r2SCAN+DMFT at 600 K predicts that monoclinic vanadium sesquioxide (double counting: following, kelvin: 600) has a share of the density of states projected onto magnetic ions at the poorer gap edge in dynamical mean-field theory (0 if there is no gap or a wide band sets it) of 0.00 %.

PBEsol+DMFT at 600 K with a fixed double counting predicts that VMn2 (I4/mmm) has a share of the density of states projected onto magnetic ions at the poorer gap edge in dynamical mean-field theory (0 if there is no gap or a wide band sets it) of 0.00 %.

r2SCAN+DMFT at 600 K with a fixed double counting predicts that CoNiSi (Pnma) (double counting: fixed, bands: r2scan, kelvin: 600) has a share of the density of states projected onto magnetic ions at the poorer gap edge in dynamical mean-field theory (0 if there is no gap or a wide band sets it) of 0.00 %.

r2SCAN+DMFT at 600 K with a fixed double counting gives LaFeSi2 (Cmcm) (double counting: fixed, bands: r2scan, kelvin: 600) a share of the density of states projected onto magnetic ions at the poorer gap edge in dynamical mean-field theory (0 if there is no gap or a wide band sets it) of 0.00 %.